{"compound": "tetragonal Mg30ZnCrO32", "space_group": "P4/mmm, #123", "method": "r2SCAN+U", "ΔE_f [eV/atom]": -2.95}